First-principles data

compound; symmetry; theory; electron-phonon mass enhancement parameter λ at the r2SCAN level
LaPt3Si; P4mm, no. 99; linear response in r2SCAN; 0.57
NbRu2Zn; Fm-3m, no. 225; linear response in r2SCAN; 0.49
BIn2LaRu2; P4/mmm, no. 123; linear response in r2SCAN; 0.20
Ta3GaB4; P-6m2; linear response in r2SCAN; 0.44
AuGa2Li2; R-3m, no. 166; linear response in r2SCAN; 0.36
BaCd; Pm-3m; linear response in r2SCAN; 0.46
AcSrTl2; Amm2, no. 38; linear response in r2SCAN; 0.53